Calculated properties

| crystal | symmetry | case | theory | remark | result |
|---|---|---|---|---|---|
| β-Ga2O3 | C2/m | C on O's site next to Ge on Ga's site | HSE06 | the host may rearrange around C_O–Ge_Ga(+7); C_O–Ge_Ga(+7) may not be converged; C_O(+5) may not be converged | pair binding energy (energy released on pairing) for Fermi level at the host's own trapped hole's level -0.59 eV |
| yttrium manganese arsenide (Y6MnAs2) | P-62m, no. 189 | - | r²SCAN+rVV10 | metallic, and in good metals electrons carry most of the heat | Pugh's ratio B/G 1.56; v$_{l}$ 4.69 km/s; S-wave velocity V$_{S}$ 2.76 km/s; mean sound velocity v$_{m}$ 3.06 km/s; θ$_{D}$ 309 K; minimum lattice contribution to the thermal conductivity 0.66 W/(m K) |
| SrNiRhSn2 | P4/nmm | - | r²SCAN | - | electronic density of states N(E$_{F}$) with SO coupling 0.43 per eV per atom |
| tetragonal MgO$_{6}$Ta$_{2}$ | P4$_{2}$/mnm | neutral oxygen monovacancy | r²SCAN with the RPA's correction | - | oxygen vacancy energy E$_{vac}$ with the random-phase approximation (RPA) correction 6.86 eV |
| triclinic Ag$_{2}$F$_{8}$PdSn | P$\bar{1}$ | CB electrons | HSE06 + SOC | - | thermopower S with 1e+18 carriers/cm³ at 600 K -742 μV/K; thermopower S with 1e+19 carriers/cm³ at 600 K -543 μV/K; thermopower S with 1e+20 carriers/cm³ at 600 K -347 μV/K; thermopower S with 1e+21 carriers/cm³ at 600 K -158 μV/K |
| CaP4 | P21/c | (001) surface, ending in P over P and P, from the bulk band edges | HSE06 | - | surface ionisation energy 5.5 eV |
| tetragonal Hf$_{2}$P$_{3}$Si | P$\bar{4}$m2 | - | r²SCAN | - | plasma frequency 4.11 eV; root-mean-square Fermi velocity 6.72 ×10⁵ m/s; ρ$_{0λ}$ product 21.1 ×10⁻¹⁶ Ω m²; smallest principal plasma frequency 1.91 eV; largest intraband plasma frequency 4.84 eV; resistivity–mean free path product along the best axis 15.6 ×10⁻¹⁶ Ω m² |
| hexagonal Mn$_{3}$Ni | P$\bar{6}$m2 | - | MACE-MPA-0 (machine-learned potential) | - | bulk modulus B 166 GPa |